Calculated properties

MAX-phase Ti₂AlN was studied in Meep, on r²SCAN, where its wire grid's extinction ratio at 365 nm equals 24.2 dB and its wire grid's transmittance at 365 nm equals 65 %.